Simulation summary

Within SevenNet-0 (machine-learned potential), HgZnTe2 (P3m1) is found to have a volume of the unit cell of 132.0 Å³ and a number of formula units Z of 1.

InGaO3 (R32) was studied in r2SCAN, where its cell volume V (hexagonal axes, Z = 6) equals 334.4 Å³.

ZrInZn2 (No. 123) was studied in PET-OMAD-S (machine-learned potential), where its conventional cell volume (4 atoms) equals 70.73 Å³.

Within PET-OMAD-S+D3(BJ) (machine-learned potential), ZrSnPtS6 (No. 156) (remark: doubtful: it relaxed to a cell whose proportions differ from the given one's by over 8%) is found to have a unit-cell volume (9 atoms) of 172.3 Å³.

ZrWTi2C4 (No. 166) was studied in MACE-MPA-0 (machine-learned potential), where its volume of the unit cell (hexagonal axes, 24 atoms) equals 263.2 Å³ and its volume per atom equals 10.97 Å³.

Within BEEF-vdW, Li2MgSnTe4 (No. 82) is found to have a volume of the unit cell of 542.8 Å³ and a number of formula units Z of 2.

NaLi3H4Se4 (No. 3) was studied in HSE06, where its volume of the unit cell equals 239.9 Å³ and its number of formula units Z equals 1.

Within r2SCAN, Li2Pt3Cu2 (No. 72) is found to have a cell volume of 391.2 Å³ and a number of atoms in the cell of 28.

Y3ThN4 (Cmmm) was studied in r2SCAN, where its unit cell volume (Z = 2) equals 246.2 Å³.

Within r2SCAN, TiAsSe (No. 12) is found to have a unit-cell volume of 216.5 Å³ and a number of formula units Z of 4.

Mn4Co8Al2SnSi (No. 12) was studied in MACE-MPA-0 (machine-learned potential), where its cell volume V equals 382.7 Å³, its number of formula units Z equals 2 and its volume per atom equals 11.96 Å³.

Gd3RuO7 (No. 63) was studied in PET-OMat-S (machine-learned potential), where its unit cell volume equals 588.9 Å³ and its number of formula units Z equals 4.

Within MACE-MPA-0 (machine-learned potential), argutite (GeO2) is found to have a unit cell volume of 58.37 Å³ and a number of formula units Z of 2.

Within PBE, TlSbS2 (No. 15) is found to have a volume of the unit cell of 493.3 Å³ and a number of atoms in the cell of 16.

Within PBEsol, LaCeCuO4 (Cmcm) is found to have a conventional cell volume of 375.2 Å³ and a number of formula units Z of 4.

Within r2SCAN+rVV10, AuGeP (R3m) is found to have a unit cell volume (hexagonal axes, Z = 3) of 193.0 Å³.